1. tetragonal HfMg in P4/nmm: r²SCAN unit cell volume (Z = 2) 89.88 Å³